Compound  Symmetry  Case  Theory  Remark  Result
Mn<sub>2</sub>Ni<sub>3</sub>  R-3m, rhombohedral  (10-10) biaxial strain, ε = -2.4%  PBEsol  doubtful: the reference from which the result counts may be unsound  energy relative to the unstrained structure 12.90 meV/atom
MoZn  I4/mmm, tetragonal  -  r2SCAN  -  unscreened free-carrier plasma energy ħω_p 4.06 eV; lowest principal unscreened plasma frequency 2.87 eV; ħω of the lowest plasmon 18.10 eV; solar absorptance at zero transmittance 42 %; light transmittance τ<sub>v</sub> of a 10 nm layer 17 %; width of the hyperbolic frequency range 0.00 eV